formula & space group & functional & result \\
\hline
Ti2NAs & R3m & DFT-LDA & unit-cell volume (hexagonal axes) 147.2 Å³; number of formula units Z 3 \\
Hf$_6$CN$_5$ & C2/m & DFT (PBEsol) & unit-cell volume 276.5 Å³; number of formula units Z 2 \\
CdSnGeAsP & P1 & HSE06 hybrid DFT & unit-cell volume 120.4 Å³; number of atoms in the cell 5 \\
AcSiSe$_3$ & P2$_1$/c & r2SCAN meta-GGA & unit-cell volume (20 atoms) 562.6 Å³; volume per atom 28.13 Å³ \\
CsRb3Gd4Se8 & R-3m & DFT (PBEsol) & unit-cell volume (hexagonal axes) 1474 Å³; number of formula units Z 3; volume per atom 30.71 Å³ \\
IrCo2NiAl4 & R-3m & HISS & unit-cell volume (hexagonal axes, 24 atoms) 297.3 Å³ \\
Ba$_2$TiS$_3$Se & Immm & PET-OMat-S (machine-learned potential) & unit-cell volume 378.5 Å³; number of atoms in the cell 14; volume per atom 27.03 Å³ \\
Ta$_3$Ru$_5$ & Cmmm & r2SCAN meta-GGA & unit-cell volume (Z = 2) 242.9 Å³ \\
Fe$_3$CoPt$_3$ & Cm & PET-OMat-S (machine-learned potential) & unit-cell volume 189.8 Å³; number of formula units Z 2 \\
LiAgCdGeS$_4$ & I$\bar{4}$ & r2SCAN meta-GGA & unit-cell volume 353.1 Å³; number of formula units Z 2 \\
rock-salt PbSe & Fm-3m & DFT (PBE) & unit-cell volume (8 atoms) 240.2 Å³ \\
hexagonal GaTe & - & HSE06+D3(BJ) & unit-cell volume (8 atoms) 230.8 Å³ \\
La3SiO & Pm-3m & r2SCAN meta-GGA & unit-cell volume 121.8 Å³; number of formula units Z 1 \\
(C$_8$H$_{12}$N$_2$)(Br$_2$) & Immm & r²SCAN+D4 & unit-cell volume 643.2 Å³; number of atoms in the cell 48 \\
AlGaO$_3$ & C2/c & PET-OMAD-S (machine-learned potential) & unit-cell volume (Z = 8) 394.2 Å³ \\
Zr$_5$Ga$_4$ & P6$_3$/mcm & r2SCAN meta-GGA & unit-cell volume 349.4 Å³; number of formula units Z 2 \\
L10 FePd & P4/mmm & DFT (PBEsol) & unit-cell volume (2 atoms) 26.36 Å³ \\
γ-TiAl & P4/mmm & EAM (force field) & unit-cell volume 33.46 Å³; number of formula units Z 1 \\
MgCdO2 & R-3m & MACE-MPA-0 (machine-learned potential) & unit-cell volume (hexagonal axes) 138.9 Å³; number of formula units Z 3 \\
Ga4TeSe3 & P2/m & PET-OMAD-S+D3(BJ) (machine-learned potential) & unit-cell volume 387.7 Å³; number of formula units Z 2 \\
KAgCl$_4$ & I4/mcm & DFT (PBE) & unit-cell volume 745.9 Å³; number of formula units Z 4 \\
Hf2S & P63/mmc & r2SCAN meta-GGA & unit-cell volume 116.3 Å³; number of formula units Z 2 \\
CdHgSSe & P3m1 & WC & unit-cell volume 107.4 Å³; number of formula units Z 1 \\
NbMo$_3$Al$_4$ & I4mm & HSE06 hybrid DFT & unit-cell volume 249.8 Å³; number of formula units Z 2 \\
ordered In$_{0.5}$Ga$_{0.5}$N & Pmn2$_1$ & DFT (PBE) & unit-cell volume (8 atoms) 110.3 Å³ \\
PtSi & Pm$\bar{3}$m & DFT (PBE) & unit-cell volume 29.09 Å³; number of atoms in the cell 2; volume per atom 14.54 Å³ \\
In6MoO12 & R-3 & DFT (PBEsol) & unit-cell volume (hexagonal axes, 57 atoms) 700.5 Å³ \\
Zn4Te3Se & P-4m2 & r²SCAN+rVV10 & unit-cell volume (8 atoms) 213.0 Å³ \\
CsKAgInCl6 & F-43m & PET-OMAD-S (machine-learned potential) & unit-cell volume (Z = 4) 1101 Å³ \\
Cu2ZnB2S5 & P1 & HSEsol & unit-cell volume 148.2 Å³; number of atoms in the cell 10 \\
NaTl$_2$AlF$_6$ & Fm$\bar{3}$m & DFT (PBEsol) & unit-cell volume (Z = 4) 571.0 Å³; volume per atom 14.28 Å³ \\
BaNiS$_2$ & P4/nmm & DFT (PBE) & unit-cell volume (8 atoms) 174.6 Å³ \\